Computed values

At the GGA-PBEsol level, CoNi2Pb (P4/mmm) shows a unit cell volume (Z = 1) of 52.57 Å³. According to SevenNet-0 (machine-learned potential), tetragonal Ba2Ca2SbBiS (I4mm) has a unit cell volume (14 atoms) of 510.1 Å³.